| Crystal | Symmetry | System | Method | Multivalley density of states effective mass (300 K) [m_0] | 300 K effective density of states of the band [×10¹⁹ per cm³] | Modelled thermopower at 300 K for a carrier density of 1 × 10¹⁸ cm⁻³ [μV K⁻¹] | Modeled maximum power factor at 300 K [μW/(cm K²)] | Electronic part of the relative permittivity (ε_el) | Total dielectric constant (electronic + ionic) |
|---|---|---|---|---|---|---|---|---|---|
| ordered GaAs₀.₇₅P₀.₂₅ | P4̄3m | electrons | PBEsol on HSE06 bands | 0.086 | 0.063 | -150 | 21 | 10.6 | 12.6 |
| ordered Ga₀.₇₅Al₀.₂₅N | Cm | electrons | PBEsol on HSE06 bands | 0.23 | 0.28 | -270 | 20 | 4.80 | 9.3 |